Simulation summary

Compound  Symmetry  Method  Drop in electron drift velocity from its peak to its value at twice the peak field [%]  Maximum electron drift velocity [10⁷ cm/s]  Field strength at which the electron drift velocity rises to 90% of its maximum [kV/cm]  MC-simulated electron mobility μn along the applied field [cm² V⁻¹ s⁻¹]  Electric field at peak electron drift velocity [kV/cm]  Average energy per electron in an electric field of 100 kV/cm [eV]
Zn5Se4S  R3m  ensemble Monte Carlo (on r2SCAN's valleys corrected by HSE06)  33  1.80  29  730  38  1.090